Simulation summary

compound  case  method  remark  result
In_Si substitutional impurity at the NiSi(101)∥Si(111) interface  impurity sheet density 0.97×10¹⁴ cm⁻²  r2SCAN  an idealized interface; this method failed its lab check  segregation energy relative to bulk silicon -1.49 eV; E$_{seg}$ (relative to bulk NiSi) -1.14 eV; ΔSBH for electrons (doped − undoped) 0.06 eV
Al substituting for Si at the interface between Ti$_3$SiC$_2$(0001) and 4H-SiC(0001)  impurity sheet density 3.05×10¹⁴ cm⁻²  HSE06  the reference site may not be converged; a lone dopant may differ; an idealized interface; the same calculation in r2SCAN failed its lab check on Si and Ge  segregation energy referenced to the 4H-SiC interior (negative favours the interface) -1.13 eV; E$_{seg}$ (relative to bulk Ti$_3$SiC$_2$) 0.29 eV; impurity energy difference between bulk Ti$_3$SiC$_2$ and bulk 4H-SiC, E(Ti$_3$SiC$_2$) − E(4H-SiC) -1.42 eV
interstitial nickel at the interface between SiO$_2$ and Si(001), in a structural model that includes a dimer  impurity sheet density 1.69×10¹⁴ cm⁻²  HSE06  another sort of site lies lower; an idealized interface; this method failed its lab check  segregation energy relative to bulk silicon -0.21 eV; upward shift of the SiO$_2$ band edges relative to silicon caused by the dopant -0.02 eV
C_Si substitutional impurity at the IrSi(001)∥Si(111) interface  impurity sheet density 0.65×10¹⁴ cm⁻²  r2SCAN  another sort of site lies lower; the contact is strongly strained; an idealized interface; this method failed its lab check  segregation energy relative to bulk silicon -0.59 eV; E$_{seg}$ (relative to bulk IrSi) -3.24 eV
B_Si at the abrupt SiO$_2$/Si(110) interface  impurity sheet density 1.59×10¹⁴ cm⁻²  HSE06  a nearly equal site gives another shift; an idealized interface; this method failed its lab check  segregation energy relative to bulk silicon -0.05 eV
O interstitial at the Er$_3$Si$_5$(11$\bar{2}$1)/Si(001) interface  impurity sheet density 1.69×10¹⁴ cm⁻²  r2SCAN  an idealized interface; this method failed its lab check  segregation energy relative to bulk silicon -1.87 eV; E$_{seg}$ (relative to bulk Er$_3$Si$_5$) -0.85 eV; partitioning energy (bulk Er$_3$Si$_5$ minus bulk Si) -1.02 eV; ΔSBH for electrons (doped − undoped) -0.27 eV
In_Si at the β-Si$_3$N$_4$/Si(111) interface  impurity sheet density 0.49×10¹⁴ cm⁻²  r2SCAN  the reference site may not be converged; an idealized interface; this method failed its lab check  segregation energy relative to bulk silicon -0.76 eV
Ge in place of Si at the interface of CoSi2(111) on Si(111), type A  1.95×10¹⁴ per cm²  HSE06  the contact is strongly strained; an idealized interface; the same calculation in r2SCAN failed its lab check  segregation energy relative to bulk silicon 0.00 eV; E$_{seg}$ (relative to bulk CoSi$_2$) -0.57 eV; partitioning energy (bulk CoSi$_2$ minus bulk Si) 0.57 eV
H_i at the PtSi(110)/Si$_{0.5}$Ge$_{0.5}$(111) interface  impurity sheet density 0.63×10¹⁴ cm⁻²  r2SCAN  another sort of site lies lower; an idealized interface; this method failed its lab check  E$_{seg}$ (relative to bulk Si$_{0.5}$Ge$_{0.5}$) -1.44 eV; E$_{seg}$ (relative to bulk PtSi) -1.57 eV
Si-site Sb at the interface of TiSi$_2$(311) (C54 structure) with silicon (111)  impurity sheet density 1.3×10¹⁴ cm⁻²  r2SCAN  the contact is strongly strained; the reference site may not be converged; an idealized interface; this method failed its lab check  segregation energy relative to bulk silicon -0.86 eV; segregation energy from bulk C54-TiSi$_2$ -0.51 eV; E$_{bulk}$(C54-TiSi$_2$) − E$_{bulk}$(Si) of the dopant -0.35 eV
Cu as an interstitial at the interface of Al0.25Ga0.75As on GaAs(001)  1.56×10¹⁴ per cm²  r2SCAN  -  E$_{seg}$ (relative to bulk GaAs) -0.11 eV; E$_{seg}$ (relative to bulk Al$_{0.25}$Ga$_{0.75}$As) 0.00 eV; impurity transfer energy from bulk GaAs to bulk Al$_{0.25}$Ga$_{0.75}$As -0.11 eV
B in place of Al or Ga at the interface of Al0.25Ga0.75As on GaAs(001)  0.78×10¹⁴ per cm²  r2SCAN  -  E$_{seg}$ (relative to bulk GaAs) -0.01 eV; E$_{seg}$ (relative to bulk Al$_{0.25}$Ga$_{0.75}$As) 0.00 eV; shift of the VBO and CBO (Al$_{0.25}$Ga$_{0.75}$As − GaAs) 0.00 eV